Simulation summary

We ran LDA on Hf2MoN (Immm) and found that its unit cell volume (8 atoms) is 122.1 Å³ and its volume per atom is 15.26 Å³.

We ran SevenNet-0 (machine-learned potential) on InGa2AlP4 (I-42m) and found that its unit cell volume is 353.3 Å³ and its number of formula units Z is 2.

When Li2BrCl (P4/mmm) is calculated with PBEsol, the unit cell volume (4 atoms) is 72.32 Å³.

We ran r²SCAN on Y2MgO4 (Imm2) and found that its unit cell volume is 551.0 Å³ and its number of atoms in the cell is 42.

When Ge2Si3 (R-3m) is calculated with r²SCAN, the unit cell volume (hexagonal axes) is 633.2 Å³ and the number of formula units Z is 6.

When NbAl7 (Fm-3m) is calculated with vdW-DF-C09, the unit cell volume (32 atoms) is 521.1 Å³.

We ran r²SCAN on CdSnF6 (R-3) and found that its unit cell volume (hexagonal axes, Z = 3) is 359.5 Å³.

We ran LDA on V6MoRh (Cmmm) and found that its unit cell volume is 206.1 Å³, its number of atoms in the cell is 16 and its volume per atom is 12.88 Å³.

When CsAsCl6 (R-3m) is calculated with PBEsol, the unit cell volume (hexagonal axes) is 723.6 Å³ and the number of formula units Z is 3.

When Ac4Se3SBr4 (I-42m) is calculated with PET-OMat-S (machine-learned potential), the unit cell volume is 819.1 Å³ and the number of formula units Z is 2.

When cubic BSb is calculated with r²SCAN, the unit cell volume (8 atoms) is 144.6 Å³ and the volume per atom is 18.07 Å³.

When Pt3STe5 (R3) is calculated with SCAN+rVV10, the unit cell volume (hexagonal axes) is 628.4 Å³, the number of formula units Z is 3 and the volume per atom is 23.27 Å³.

When Hf2ZrSe4Te2 (P3m1) is calculated with rVV10, the unit cell volume (9 atoms) is 249.3 Å³.

When RbKSb2S4 (C2) is calculated with PBEsol, the unit cell volume (16 atoms) is 486.2 Å³.

When ZrPS (P4/nmm) is calculated with PBEsol, the unit cell volume (Z = 2) is 98.34 Å³ and the volume per atom is 16.39 Å³.

We ran PBEsol+D3(BJ)-ATM on Rh and found that its unit cell volume (4 atoms) is 53.03 Å³.

When Mg5HgSe4Te2 (P3m1) is calculated with PBEsol, the unit cell volume is 345.6 Å³ and the number of atoms in the cell is 12.

When Ce3Ga3Ge2O10S3 (P-62c) is calculated with r²SCAN, the unit cell volume is 658.6 Å³ and the number of atoms in the cell is 42.

We ran SevenNet-0 (machine-learned potential) on rock-salt PbS and found that its unit cell volume is 217.1 Å³ and its number of atoms in the cell is 8.

When 1T-TiS2 (P-3m1) is calculated with SCAN+rVV10, the unit cell volume is 57.58 Å³ and the number of atoms in the cell is 3.

We ran PET-OMat-S (machine-learned potential) on In2TeS4 (I4/m) and found that its unit cell volume (14 atoms) is 395.2 Å³ and its volume per atom is 28.23 Å³.

We ran BEEF-vdW on In8P3Sb5 (P3m1) and found that its unit cell volume is 532.0 Å³, its number of formula units Z is 1 and its volume per atom is 33.25 Å³.

When InGaBN3 (Cm) is calculated with PBEsol, the unit cell volume is 124.4 Å³ and the number of formula units Z is 2.

We ran rev-vdW-DF2 on MgCaScIn (F-43m) and found that its unit cell volume is 405.7 Å³ and its number of formula units Z is 4.

We ran r2SCAN+U on Fe2TcO5 (P-3c1) and found that its unit cell volume is 497.3 Å³ and its number of atoms in the cell is 48.

When Sn4As3 (R3m) is calculated with r2SCAN+rVV10, the unit cell volume (hexagonal axes, Z = 3) is 536.6 Å³.

When CaHfF6 (P-31c) is calculated with r²SCAN, the unit cell volume (Z = 2) is 270.9 Å³.

We ran r²SCAN on YIr4B4 (P4_2/n) and found that its unit cell volume is 229.0 Å³ and its number of atoms in the cell is 18.

When Fe6SiC2F6 (P-31m) is calculated with r2SCAN+rVV10, the unit cell volume is 171.2 Å³ and the number of atoms in the cell is 15.

When NaSmP2S6 (P2_1/c) is calculated with r2SCAN+rVV10, the unit cell volume is 866.8 Å³ and the number of formula units Z is 4.

We ran r²SCAN on ScAuGe (P6_3mc) and found that its unit cell volume (6 atoms) is 111.9 Å³ and its volume per atom is 18.65 Å³.

We ran PET-OMat-S (machine-learned potential) on FeB-type YPt and found that its unit cell volume is 178.7 Å³ and its number of atoms in the cell is 8.